Simulation summary

At the HSEsol level, BiBa₂CsCl₂ (space group No. 164) shows a total magnetic moment of 0.00 μB/formula unit.

At the r2SCAN level, K4Cu3F10 (space group I4/mmm) shows a total magnetic moment of 3.00 μB/formula unit.

At the PBEsol+SOC level, NiCo₃TaZr (space group No. 160) shows a magnetic moment per formula unit of 0.29 μB.

According to mBJ, TiMoHfO₆ (space group No. 156) (remark: another spin order may be lower) has a net magnetic moment of 2.00 μB/formula unit.

According to r2SCAN+rVV10, AuKF₆ (space group No. 166) has a net moment of 0.00 μB per formula unit.

According to r2SCAN+U, VFePb₂O₆ (space group No. 107) has a net magnetic moment of 0.00 μB per formula unit.

At the r2SCAN level, ZnGa4Se5 (space group P-3m1) shows a total spin moment of 0.00 μB/formula unit.

According to r2SCAN+U, FeMn₂LiO₆ (space group No. 146) has a total spin moment of 1.0 μB/formula unit.